Calculated properties

Task: estimate the HSE result for an Al vacancy defect (VAl) in orthorhombic Ca₃AlP₃ [No. 62].
Answer: triple donor level (+3/+2) above Ev 0.45 eV, triple donor level (+3/+2) below Ec 1.11 eV, double donor level (+2/+1) above Ev 0.56 eV, double donor level (+2/+1) below Ec 1.00 eV, transition level (+1/−2) above Ev 0.68 eV and transition level (+1/−2) below Ec 0.88 eV

Task: estimate the r2SCAN with HSE06 band edges result for a N dopant on an O site (NO) in cubic Ba₂InSbO₆ [No. 225].
Answer: donor level (+1/0) above Ev 1.31 eV, donor level (+1/0) below Ec 1.31 eV, acceptor level (0/−1) above Ev 2.34 eV and acceptor level (0/−1) below Ec 0.28 eV